AgAuO₂ in P2₁/c, holes; HSE06 with spin–orbit coupling; absolute Seebeck coefficient S(T = 300 K) at doping level N = 1e+18 cm⁻³: 540 uV/K; absolute Seebeck coefficient S(T = 300 K) at doping level N = 1e+19 cm⁻³: 344 uV/K; absolute Seebeck coefficient S(T = 300 K) at doping level N = 1e+20 cm⁻³: 167 uV/K; absolute Seebeck coefficient S(T = 300 K) at doping level N = 1e+21 cm⁻³: 87 uV/K
cubic CsSnBr₃, mobile electrons; r2SCAN with spin–orbit coupling (remark: The undoped crystal's own electrons and holes change the coefficient by 10 μV/K or more up to 10¹⁸ per cm³ at 600 K and up to 10¹⁹ at 900 K, and the second set's often at heavier doping and lower temperature too. Those values, of which some even have their sign reversed, hang on the gap, and on giving electrons and holes the same relaxation time. r2SCAN usually makes a gap too narrow. HSE06 gives these bands a gap of 0.34 eV); absolute Seebeck coefficient S(T = 300 K) at doping level N = 1e+18 cm⁻³: -176 uV/K; absolute Seebeck coefficient S(T = 300 K) at doping level N = 1e+19 cm⁻³: -105 uV/K; absolute Seebeck coefficient S(T = 300 K) at doping level N = 1e+20 cm⁻³: -55 uV/K
Cu₃P in P6₃cm, holes; r2SCAN with spin–orbit coupling (remark: The undoped crystal's own electrons and holes change the coefficient by 10 μV/K or more up to 10²¹ per cm³ at 300 K, up to 10²¹ at 600 K and up to 10²¹ at 900 K, and the second set's often at heavier doping and lower temperature too. Those values hang on the overlap, and on giving electrons and holes the same relaxation time. r2SCAN can close a real gap); absolute Seebeck coefficient S(T = 300 K) at doping level N = 1e+18 cm⁻³: 34 uV/K; absolute Seebeck coefficient S(T = 300 K) at doping level N = 1e+19 cm⁻³: 34 uV/K; absolute Seebeck coefficient S(T = 300 K) at doping level N = 1e+20 cm⁻³: 33 uV/K; absolute Seebeck coefficient S(T = 300 K) at doping level N = 1e+21 cm⁻³: 20 uV/K
CaMg₂(SO₄)₃ in P6₃/m, mobile electrons; HSE06 with spin–orbit coupling; absolute Seebeck coefficient S(T = 300 K) at doping level N = 1e+18 cm⁻³: -432 uV/K; absolute Seebeck coefficient S(T = 300 K) at doping level N = 1e+19 cm⁻³: -239 uV/K; absolute Seebeck coefficient S(T = 300 K) at doping level N = 1e+20 cm⁻³: -84 uV/K; absolute Seebeck coefficient S(T = 300 K) at doping level N = 1e+21 cm⁻³: -16 uV/K